We ran HSE06+D3 on BaMgHgSb₂ (Pnma) and found that its net spin moment is 0.0 μB/atom.
We ran r²SCAN+U on Y₂VO₅ (C2/c) (remark: the magnetic order is undecided) and found that its net spin moment is 0.1 μB/atom.
We ran r²SCAN on TiPdZn (I4mm) and found that its net spin moment is 0.0 μB/atom.
We ran r²SCAN+U on nickel rhodite (Imma) and found that its net spin moment is 0.0 μB/atom.
When Mg₂TiCl₆ (P3̄1m) is calculated with r²SCAN+U+rVV10, the net spin moment is 0.0 μB/atom.
When Ta₂MoRe (Fm3̄m) is calculated with r²SCAN, the net spin moment is 0.0 μB/atom.
We ran r²SCAN on Zr₁₀Ga₃Sb₃ (P6̄2m) and found that its net spin moment is 0.0 μB/atom.
When La₄Ni₃Zn (Pmm2) is calculated with r²SCAN, the net spin moment is 0.0 μB/atom.
When MgMn₂C (P6₃/mmc) is calculated with r²SCAN, the net spin moment is 0.0 μB/atom.
When the MgCrF₆ (112̄0) surface (P312) (9.6 Å film) is calculated with r²SCAN, the net spin moment is 0.2 μB/atom.
When Ni (R-3m) is calculated with WC, the net spin moment is 0.7 μB/atom. As measured, Ni (fcc, Fm-3m) has a saturation moment per atom of 0.616 μB (ground state, T = 0).
When CdMoF₆ (R3̄) is calculated with r²SCAN+U, the net spin moment is 0.2 μB/atom.